{"compound": "hexagonal Ca2AgCuAs2", "space_group": "P-6m2", "method": "r2SCAN", "cell volume (Z = 1) [Å³]": 127.1, "volume per atom [Å³]": 21.19}
{"compound": "tetragonal Sn2Mg3As2O2", "space_group": "I4/mmm", "method": "r2SCAN", "cell volume (18 atoms) [Å³]": 320.4}